Computed values

When RbCl₂F in No. 123 (+0.5% uniaxial strain along [100]) is calculated with LDA, the lowest optical phonon at the zone centre (negative if imaginary) is 46.81 cm⁻¹.
When monoclinic Cu2SiS3 in Cc is calculated with r²SCAN (remark: signs depend on the cell's orientation), the piezoelectric strain coefficient (d11) is -1.2 pC/N, the piezoelectric strain coefficient (d12) is 0.1 pC/N, the piezoelectric strain coefficient (d13) is 0.5 pC/N, the piezoelectric strain coefficient (d15) is 1.4 pC/N, the piezoelectric strain coefficient (d24) is -0.9 pC/N and the piezoelectric strain coefficient (d26) is -0.8 pC/N.
We ran r²SCAN+U on CsCuFeF₆ in No. 2 and found that its nearest neighbours (Cu–F) is 1.89 Å, its nearest neighbours (Fe–F) is 1.91 Å and its nearest neighbours (Cs–F) is 3.06 Å.
We ran r²SCAN on MnCN₂ (manganese carbodiimide) in No. 166 (temperature: 300) (remark: without scattering by spins) and found that its lattice thermal conductivity in its best direction at 300 K by the Boltzmann equation in r2SCAN is 11.40 W/(m K), its mean lattice thermal conductivity with one isotope of each element at 300 K by the Boltzmann equation in r2SCAN is 9.36 W/(m K), its lattice thermal conductivity along a at 300 K by the Boltzmann equation in r2SCAN is 8.34 W/(m K), its lattice thermal conductivity along b at 300 K by the Boltzmann equation in r2SCAN is 8.34 W/(m K) and its lattice thermal conductivity along c at 300 K by the Boltzmann equation in r2SCAN is 11.40 W/(m K).
We ran r²SCAN on the (010) surface of ZrF4 in P21/c (ending in 2 F over ZrF) and found that its filled surface states above valence top is 0.31 eV and its tensile surface stress averaged over directions is 0.1 N/m.
When PdAgAl₂ in No. 123 is calculated with r²SCAN, the field gradient Vzz (Al) is 0.20 ×10²¹ V/m², the field gradient's asymmetry (Al) is 0.00, the quadrupole coupling size (Al) is 0.695 MHz and the highest NQR line (Al) is 0.208 MHz.
We ran r²SCAN on KGdCuO₃ in No. 12 and found that its distance to the next valence band of its spin is 0.03 eV.
When ScSi₂ (scandium disilicide) in No. 191 (on the lattice of YSi2) is calculated with r²SCAN (remark: without LO-TO splitting), the top optical phonon is 405 cm⁻¹.